Calculated properties

VAl (Cm) was studied in MACE-MPA-0 (machine-learned potential), where its unit cell volume equals 172.3 Å³ and its number of atoms in the cell equals 12.
GaAlAsSb (P3m1) was studied in GGA-PBE, where its unit cell volume (4 atoms) equals 107.9 Å³.